BiFe2AlO6 [P4/mmm]
functional: r²SCAN
volume of the unit cell (10 atoms): 109.7 Å³
volume per atom: 10.97 Å³

TiCuZnAl [Pmmm]
functional: vdW-DF-C09
cell volume V (4 atoms): 56.15 Å³
volume per atom: 14.04 Å³

double perovskite strontium magnesium molybdate [I4/m]
functional: SevenNet-0 (machine-learned potential)
cell volume: 255.9 Å³
number of atoms in the cell: 20

Ba2Rh [P63mc]
functional: r2SCAN+rVV10
unit cell volume (Z = 2): 246.1 Å³